Computed values

Q: What does r2SCAN give for tetragonal SrMnAsF [P4/nmm]?
A: The vibrational entropy at 50 K is 11.6 J/(mol K), the vibrational entropy at 100 K is 41.2 J/(mol K), the vibrational entropy at 200 K is 92.8 J/(mol K), the vibrational entropy at 298 K is 128.8 J/(mol K), the vibrational entropy at 600 K is 196.0 J/(mol K) and the vibrational entropy at 1000 K is 246.4 J/(mol K).

Task: estimate the r2SCAN+rVV10 result for BaEr2Se4 [Pnma].
Answer: vibrational entropy at 50 K 39.9 J/(mol K), vibrational entropy at 100 K 114.1 J/(mol K), vibrational entropy at 200 K 219.1 J/(mol K), vibrational entropy at 298 K 285.6 J/(mol K), vibrational entropy at 600 K 405.3 J/(mol K) and vibrational entropy at 1000 K 494.2 J/(mol K)